First-principles data

r2SCAN run on CaMn2As2 (P-3m1), neutral Ca vacancy, Ca-rich finished: formation energy before geometry optimization = 3.62 eV, change in total magnetic moment = 0.0 μ_B
r2SCAN+rVV10 run on LaHoPdTe3 (P21/m, #11) finished: electron occupation of the 5s subshell per tellurium atom = 1.7, centre of gravity of the occupied Te 5s states with respect to the Fermi energy = -11.51 eV, electron occupation of the 5p subshell per tellurium atom = 4.4, centre of gravity of the occupied Te 5p states with respect to the Fermi energy = -3.17 eV